Computed values

a (10-10)-oriented Pt₂InSb surface (space group P-6m2) was studied in r2SCAN (remark: on the In side of (10−10), O next to In, H to Pt), where its energy barrier for H₂O dissociation from the molecularly adsorbed state (r²SCAN) equals 1.01 eV, its ΔE‡_diss from H₂O(g) (r²SCAN) equals 0.54 eV, its energy of dissociatively adsorbed H₂O with adjacent fragments, using the r²SCAN functional equals -0.06 eV and its transition-state energy ETS for dissociative adsorption of H₂O (r²SCAN) equals 0.541 eV.

ordered Hf₀.₅Ti₀.₅SnO₃ (space group R3) was studied in HSE06, where its formation energy per atom equals -2.5 eV atom⁻¹.

Within r2SCAN, UCuGa (space group P6₃/mmc) is found to have a mean U Bader volume of 20.5 Å³, a mean Cu Bader volume of 15.2 Å³ and a mean Ga Bader volume of 17.2 Å³.

V₂CrS₆ (space group P-31m) was studied in LDA, where its magnetic moment equals 0.2 μB per atom.

TaNb₆Ni₆ (space group R-3m) was studied in r2SCAN, where its μ0M equals 0.089 T and its spin polarization at the Fermi level equals -12 %.

Pt₂AgAu (space group R-3m) was studied in r2SCAN, where its interband ε2 at 3 eV equals 10 and its interband ε2 at 5 eV equals 5.0.

TaPdAu2 (space group P21/m) was studied in r2SCAN, where its Vzz(Pd) equals -4.99 ×10²¹ V/m² and its ηQ(Pd) equals 0.60.

Within HSE06, BiAsS3 (space group Pnma) is found to have a calculated bandgap of 1.4 eV.

Fe2CoB2 (space group P4/mbm) was studied in r²SCAN + SOC, where its cobalt orbital moment m_orb for S ∥ c equals 0.056 μ_B and its μ_orb of Co (spins ∥ a) equals 0.056 μ_B.

Experiment gives WSe2 (P63/mmc) a formation enthalpy of -185.5 kJ/mol (powder, 298.15 K, fluorine combustion calorimetry). Td-WSe2 (space group Pmn21) was studied in optB88-vdW, where its formation energy per atom equals -0.5 eV atom⁻¹.

V₂O₂F₃ (space group Cc) was studied in r²SCAN+U, where its electron effective mass along c equals 3.7 m₀ and its me*[010] equals 9.5 m₀.

La₄SiPSe₂ (space group P2/m) was studied in r²SCAN+rVV10, where its La 5d contribution to N(EF) in states per eV per La atom equals 0.40, its La 4f contribution to N(EF) in states per eV per La atom equals 0.056, its Si 3p contribution to N(EF) in states per eV per Si atom equals 0.14, its P 3p contribution to N(EF) in states per eV per P atom equals 0.048 and its Se 4p contribution to N(EF) in states per eV per Se atom equals 0.048.

The (10-10) surface of Li3LaAs2 (space group P-3m1) (18.7 Å film) was studied in PBEsol, where its surface energy γ equals 1.2 J/m^2.

Within r²SCAN+rVV10, Na₂Pb₂US₆ (space group C2/m) is found to have a rigidity modulus of 17.7 GPa, an E-modulus of 45.1 GPa, a lateral contraction ratio ν of 0.27, a density of 5.28 g/cc, an incompressibility K of 29.2 GPa and a universal anisotropy index A^U of 0.99.

Within r²SCAN+rVV10, Fr₂Cu₂Cl₅ (space group Imma) is found to have a plasma energy of 1.38 eV, a √⟨v_F²⟩ of 2.89 ×10⁵ m/s, a ρ·λ of 95.4 ×10⁻¹⁶ Ω m², a smallest principal plasma frequency of 0.10 eV, a max. plasma freq. of 1.70 eV and a ρλ product along the best axis of 51.8 ×10⁻¹⁶ Ω m².

Gd(SO₄)F (gadolinium fluoride sulfate) (space group Pnma) was studied in r2SCAN, where its bulk-to-shear modulus ratio equals 2.64, its longitudinal sound velocity equals 5.73 km s⁻¹, its shear-wave speed cs equals 2.87 km s⁻¹, its average acoustic velocity equals 3.22 km s⁻¹, its Debye characteristic temperature equals 401 K and its minimal lattice thermal conductivity (k_min) equals 1.1 W/(m·K).

Within r²SCAN+U, CaCrO(AsO₄) (space group C2/c) (remark: elastically unstable) is found to have a C46 of 36.6 GPa.

TaZnGa2 (space group P4/mmm) was studied in r2SCAN, where its Vzz(Ta) equals 1.79 ×10²¹ V/m², its ηQ(Ta) equals 0.00, its size of the Ta NMR quadrupolar coupling CQ equals 137 MHz, its Ta NQR frequency ν_NQR (highest line) equals 29.4 MHz, its Vzz(Zn) equals 4.60 ×10²¹ V/m² and its ηQ(Zn) equals 0.00.

Sn(100) on Mo2B(101) (CuAl2 structure) was studied in r²SCAN+rVV10, where its work of interfacial separation per unit area equals 2.95 J/m^2, its Wad (capped at 2γ_metal) equals 1.19 J/m^2, its Young–Dupré contact angle equals 0 ° and its vertical distance across the interface equals 1.86 angstrom.

Within PET-MAD-S 1.6 (machine-learned potential), V2WMo (space group Fm-3m) (at 6 GPa) is found to have a min. optical phonon freq. at Γ (imag. as negative) of 186.3 cm^-1.

Pd₃CuAu (space group C2/c) was studied in r2SCAN, where its Fermi-level density of states equals 0.74 per eV per atom.

Within r²SCAN+rVV10, RbAmCl6 (space group C2/m) is found to have a ΔE to next VB (same spin) of 0.05 eV.

Within r²SCAN+U shifted to the HSE06 gap, BaCaCrF7 (space group P2/c) is found to have a direct absorption edge (α = 1 μm⁻¹) of 6.09 eV, a calculated absorption edge offset above Eg of 0.16 eV, a direct absorption edge (α = 10 μm⁻¹) of 8.83 eV, an α_dir(589 nm) of 0.00 per μm and a limiting efficiency of a 0.5-micrometre-thick solar cell based on the direct absorption spectrum of 0.0 %.

ordered FeTe₁.₅Se₀.₅ (space group Pm) was studied in r2SCAN, where its calculated largest eigenvalue gap in the neighborhood of the Fermi level equals 0.354 eV and its calculated ε(lowest unoccupied) − ε(highest occupied) equals 0.354 eV.